We ran r2SCAN with HSE06 band edges on Al on Ti's site in SrTiN2 in P4/nmm (remark: further charges may be stable) and found that its charge-state transition level (-/0) referenced to the VBM is 0.50 eV and its charge-state transition level (-/0) under the CBM is 1.46 eV.
When VMo3S7Se in P3m1 (on the lattice of TaMo3S7Se) is calculated with SOGGA, the DOS within ~0.4 eV of E$_F$ is 0.167 states/eV per atom, the degree of spin polarisation around E$_F$ is -20.01 % and the highest spin magnetic moment among all atomic sites is 0.689 Bohr magnetons.
We ran r2SCAN+rVV10 on LaSiBi in No. 63 and found that its DOS at the Fermi level (SOC included) is 0.31 per eV per atom.
We ran r2SCAN+rVV10 on TiNbC2 in Pmm2 and found that its formation enthalpy is -0.26 eV per atom.
We ran r²SCAN on the (100) surface of Ni7Si8 in P2/m (ending in Ni over Ni and Si) and found that its E$_{vac}$ − E$_F$ is 4.58 eV.
When Hf3ZrPd4Cu4In4 in P-43m is calculated with PET-MAD-S 1.6 (machine-learned potential), the polycrystalline shear wave velocity is 2.140 km/s and the Debye temperature Θ$_D$ from the average sound velocity is 278.3 K.
When a Ga-for-Si substitution (GaSi) (site 1 of 4) in PbSi$_2$C$_3$ in No. 156 (1 out of 12) is calculated with r²SCAN, the optical reflectivity at a wavelength of 589 nm is 27.37 %, the optical constant n at 589 nm is 3.131, the Im(ñ) at 589 nm is 0.423, the optical constant n at 193 nm is 3.160 and the Im(ñ) at 193 nm is 2.341.
We ran r²SCAN on Sr3Cu3Mn2O4S3 in Pmm2 and found that its average volume per atom is 15.4 Å3/atom.
When MgCdPt$_2$In$_2$ in No. 115 (-2% equibiaxial strain in (001)) is calculated with r²SCAN, the lowest optical phonon frequency at Γ (imaginary shown as negative) is 77.74 cm⁻¹.
We ran r²SCAN on L10 AgAu and found that its phonon cutoff energy is 20 meV.
When a neutral Mg-on-Ta antisite (next to 12 Fe, 1 Mg and 3 Ta) in MgTa3Fe8 in P3m1 (36-atom cell, from the pure elements) is calculated with PBEsol (remark: doubtful: the cells may be in different spin or electronic states, so their differences needn't come from the stated change), the E$_{form}$ is 1.22 eV.
We ran r²SCAN on Ag$_3$Ga$_8$ in No. 221 and found that its reflectivity at 450 nm is 80 %, its reflectivity at 550 nm is 81 %, its reflectivity at 633 nm is 83 % and its reflectivity at 650 nm is 83 %.